DFT results

BaBeSiO4 (P63) by DFT-r2SCAN -> volume of the unit cell 181.7 Å³, number of atoms in the cell 14
orthorhombic Ni₃Pt₇Si (Cmcm, No. 63) by DFT-r2SCAN -> volume of the unit cell 636.2 Å³, number of formula units Z 4
zincblende SnC by rev-vdW-DF2 -> volume of the unit cell (Z = 4) 130.2 Å³, volume per atom 16.28 Å³
hexagonal Ta₃VB₈ (P6/mmm, No. 191) by DFT-r2SCAN -> volume of the unit cell 105.4 Å³, number of formula units Z 1, volume per atom 8.780 Å³